Rb6Si2O7 [P21/c], electrons | HSE06 with spin–orbit coupling | highest power factor over relaxation time (300 K): 2.7 ×10¹⁰ W/(m K² s) | highest power factor over relaxation time (600 K): 7.5 ×10¹⁰ W/(m K² s) | highest power factor over relaxation time (900 K): 14 ×10¹⁰ W/(m K² s)
potassium trithiotellurite [P2₁/c, #14], holes | r²SCAN with spin–orbit coupling (remark: The holes are so heavy that they may hop rather than move in bands, which the calculation assumes) | highest power factor over relaxation time (300 K): 3.5 ×10¹⁰ W/(m K² s) | highest power factor over relaxation time (600 K): 3.7 ×10¹⁰ W/(m K² s)
Si₃C [P-4m2, #115], holes | r²SCAN with spin–orbit coupling (remark: The undoped crystal's own electrons and holes change the coefficient by 10 μV/K or more up to 10²⁰ per cm³ at 300 K, up to 10²¹ at 600 K and up to 10²¹ at 900 K, and the second set's often at heavier doping and lower temperature too. Those values hang on the overlap, and on giving electrons and holes the same relaxation time. r2SCAN can close a real gap. HSE06 gives these bands no gap) | highest power factor over relaxation time (300 K): 25 ×10¹⁰ W/(m K² s) | highest power factor over relaxation time (600 K): 70 ×10¹⁰ W/(m K² s) | highest power factor over relaxation time (900 K): 100 ×10¹⁰ W/(m K² s)
CsNa₂BO₃ [Pmmn, #59], conduction electrons | r²SCAN with spin–orbit coupling | highest power factor over relaxation time (300 K): 2.8 ×10¹⁰ W/(m K² s) | highest power factor over relaxation time (600 K): 7.8 ×10¹⁰ W/(m K² s) | highest power factor over relaxation time (900 K): 14 ×10¹⁰ W/(m K² s)
BiMgO₂F [P4mm, #99], holes | HSE06 with spin–orbit coupling | highest power factor over relaxation time (300 K): 27 ×10¹⁰ W/(m K² s) | highest power factor over relaxation time (600 K): 64 ×10¹⁰ W/(m K² s) | highest power factor over relaxation time (900 K): 92 ×10¹⁰ W/(m K² s)
SrSi₇N₁₀ [Pc, #7], holes | HSE06 with spin–orbit coupling | highest power factor over relaxation time (300 K): 9.1 ×10¹⁰ W/(m K² s) | highest power factor over relaxation time (600 K): 15 ×10¹⁰ W/(m K² s) | highest power factor over relaxation time (900 K): 18 ×10¹⁰ W/(m K² s)
RbAlF4 [P4/mmm], electrons | r²SCAN with spin–orbit coupling | highest power factor over relaxation time (300 K): 3.0 ×10¹⁰ W/(m K² s) | highest power factor over relaxation time (600 K): 8.3 ×10¹⁰ W/(m K² s) | highest power factor over relaxation time (900 K): 15 ×10¹⁰ W/(m K² s)
NiPd3S4 [P42/m], electrons | r²SCAN with spin–orbit coupling (remark: The undoped crystal's own electrons and holes change the coefficient by 10 μV/K or more up to 10¹⁸ per cm³ at 300 K, up to 10¹⁹ at 600 K and up to 10²⁰ at 900 K, and the second set's often at heavier doping and lower temperature too. Those values hang on the gap, and on giving electrons and holes the same relaxation time. r2SCAN usually makes a gap too narrow. HSE06 gives these bands a gap of 1.06 eV) | highest power factor over relaxation time (300 K): 6.2 ×10¹⁰ W/(m K² s) | highest power factor over relaxation time (600 K): 19 ×10¹⁰ W/(m K² s) | highest power factor over relaxation time (900 K): 33 ×10¹⁰ W/(m K² s)